crystal, symmetry, case, functional, remark, result, experiment
Tl2UF7, "C2/c, monoclinic", -, r²SCAN+U, -, Bader volume averaged over Tl sites 30.6 Å³; Bader volume averaged over U sites 14.2 Å³; Bader volume averaged over F sites 14.9 Å³, -
Cs3Eu2Cl7, "I4/mmm, tetragonal", -, r²SCAN+rVV10, -, NN Eu–Cl separation 2.78 Å; NN Cs–Cl separation 3.37 Å, -
Y4Al3GaO12, P-1, -, DFT-LDA, doubtful: it includes the strain energy of another functional's geometry, heat of formation -3.56 eV atom⁻¹, -
ordered Ga0.5Al0.5P, "I-42d, tetragonal", "aluminum antisite on the gallium site, Δμ at the growth limit of lowest defect ΔH_f", r²SCAN with HSE06 band edges, -, E_form (E_F at midgap) -0.02 eV, -
SrPtGa2, "Cmcm, orthorhombic", -, r2SCAN meta-GGA, -, Bader volume averaged over Sr sites 18.9 Å³; Bader volume averaged over Pt sites 27.6 Å³; Bader volume averaged over Ga sites 20.4 Å³, -
Ta2Pt3Se8, "Pbam, orthorhombic", "tungsten-for-tantalum substitution, Δμ at the growth limit of lowest defect ΔH_f", r²SCAN with HSE06 band edges, further charges may be stable, E_form (E_F at midgap) 0.54 eV, -
Ba3Sc4O9, "R-3m, rhombohedral", "missing scandium atom, Wyckoff position 6c at (0, 0, 0.28), growth conditions giving the defect its lowest formation energy", r²SCAN with HSE06 band edges, further charges may be stable, E_form (E_F at midgap) 1.14 eV, -
C13H16O3Si, "Cc, monoclinic", -, HSE06 hybrid DFT, -, theoretical E_gap 3.90 eV, -
CrGeOS, Cm, -, r2SCAN meta-GGA, -, energy above the convex hull 377 meV atom⁻¹; energy of cohesion 4.22 eV atom⁻¹; density ρ 4.07 g/cc, -
Ba2Fe3F10, "P21/c, monoclinic", -, r²SCAN+U, -, electron m* (∥ b) 6.8 m0; electron effective mass in a direction tilted 12 degrees from the perpendicular to the ab plane 8.5 m0; electron effective mass at 12° from the a axis 8.9 m0, -
Mg2SnS4, "P2/m, monoclinic", -, r²SCAN+rVV10, -, density ρ 3.50 g/cc; energy relative to competing phases 55 meV atom⁻¹; energy of cohesion 3.90 eV atom⁻¹, "Mg2SnS4 (orthorhombic, Pnma): density 3.237 g/cm³ (single crystal, calculated from X-ray cell)"
ordered CuIn0.5Al0.5Te2, "I-42m, tetragonal", -, r²SCAN+rVV10, -, heat of formation -0.36 eV atom⁻¹, -
Sc2CoIr5B2, "P4/mbm, tetragonal", -, r2SCAN meta-GGA, -, heat of formation -0.75 eV atom⁻¹, -
SrLaCu2Si2, "P-3m1, trigonal", "(01-12) surface, Cu termination above Si", r2SCAN meta-GGA, -, "Cu surface-atom displacement along the outward normal, referenced to the slab center -0.22 Å", -
SrY2Ag3, P4/mmm, -, r2SCAN meta-GGA, -, Bader partial charge averaged over Sr sites 1.26 e; Bader partial charge averaged over Y sites 1.60 e; Bader partial charge averaged over Ag sites -1.49 e, -
ordered ZnTe0.125Se0.875, "F-43m, cubic", "nitrogen-for-selenium substitution, 24g site at (0.5, 0.25, 0.25)", HSE06 hybrid DFT, -, ε(0/-) − E_v 0.10 eV; E_c − ε(0/-) 2.02 eV, -
A15 tungsten, -, "+2% strain along [111], no Poisson relaxation", AM05, "doubtful: the average over energy may be far from the value at the Fermi level itself, and can even change the other way", density of states within about 0.2 eV of the Fermi energy 0.359 states/eV per atom, -
CdSnSSe, P-6m2, -, DFT (PBEsol), -, second-order elastic constant C44 15.24 GPa; Poisson's ratio ν_H in the Hill approximation 0.369; longitudinal sound speed in the polycrystalline material 3.850 km s⁻¹; transverse elastic wave velocity in the polycrystal 1.754 km s⁻¹; Debye temperature from elastic constants 206.0 K, -
SrCo3O6, "C2/m, monoclinic", -, r²SCAN+U, -, energy above the convex hull 0.0 meV atom⁻¹; density ρ 5.03 g/cc, -
SrFeSn(PO4)3, "R-3, rhombohedral", -, r²SCAN+U, -, energy above the convex hull 6 meV atom⁻¹; density ρ 3.84 g/cc; E_form (SOC) -2.509 eV atom⁻¹, -
FeNiP6, C2/m, -, r2SCAN meta-GGA, -, L* 75; redness (a*) 1; b* (CIELAB color) -2; CIELAB chroma 2, -
Yb2P2O7, C2/m, -, HSE06 hybrid DFT, -, theoretical E_gap 2.37 eV, -
LiMgCuAl, "F-43m, cubic", partner: Al(001), "a learned potential, on a structure that it relaxed and DFT didn't", -, "MLIP work of adhesion W_ad with Al(001) (MLIP-relaxed structure, no DFT relaxation) 1.76 J/m²; ratio of work of adhesion to work of cohesion for the interface with Al(001) (relaxed and evaluated with a machine-learning interatomic potential, without DFT relaxation) 0.75", -
LaScIn2, "P4/mmm, tetragonal", -, r2SCAN meta-GGA, -, volume per atom 26.4 Å3/atom, -
CuAs4S3Cl, Pbcm, -, r²SCAN+rVV10, -, bulk modulus B 17 GPa, -
CaPd6Sn, "P-6m2, hexagonal", -, r2SCAN meta-GGA, -, width of the hyperbolic frequency range 0.00 eV; average interband contribution to Im(ε) in the 800–2500 nm range 44, -
rocksalt zirconium mononitride, -, dilute yttrium-for-zirconium substitution, r2SCAN meta-GGA, -, E_sol at the solubility limit 0.22 eV; relaxation volume ΔV_rel 4.1 Å³ per solute atom; binding energy E_b of the most strongly bound adjacent solute–vacancy pair 0.00 eV, -
La2AuZn, "Fm-3m, cubic", -, r2SCAN meta-GGA, -, volume per atom 26.8 Å3/atom, -
a-Zr0.8Al0.2O1.9 on top of 4H-SiC, -, -, dielectric-dependent PBE0, a learned potential made the glass, theoretical insulator bandgap E_g 5.80 eV, -
SrBiCuS3, "P21/m, monoclinic", -, r2SCAN meta-GGA, -, "ω_LO,max 286 1/cm", -
Pb3GeO5, "P21, monoclinic", "missing lead atom, 2a site, fractional coordinates 0.01, 0, 0.02, growth limit where the defect forms most readily", r²SCAN with HSE06 band edges, further charges may be stable, defect formation energy at the valence band maximum (q = +2) 0.99 eV; defect formation energy at the valence band maximum (q = +1) 2.06 eV; defect formation energy at the valence band maximum (q = 0) 2.76 eV; defect formation energy at the valence band maximum (q = -1) 3.64 eV; defect formation energy at the valence band maximum (q = -2) 4.54 eV, -
Zr5Sn3B, "P63/mcm, hexagonal", -, r2SCAN meta-GGA, -, resistivity ρ at 300 K 58.0 micro-ohm cm, -